{"compound": "rhombohedral AlCr3Mn2S8", "space_group": "R-3m, rhombohedral", "method": "DFT-r2SCAN", "rms displacement along one axis at 298 K (Mn) [Å]": 0.089, "rms displacement along one axis at 298 K (Al) [Å]": 0.087, "rms displacement along one axis at 298 K (Cr) [Å]": 0.076, "rms displacement along one axis at 298 K (S) [Å]": 0.082}
{"compound": "monoclinic Br5PSr4", "space_group": "C2/m, monoclinic", "method": "r2SCAN+rVV10", "rms displacement at 298 K (Br, a) [Å]": 0.172, "rms displacement at 298 K (Br, b) [Å]": 0.143, "rms displacement at 298 K (Br, c) [Å]": 0.161}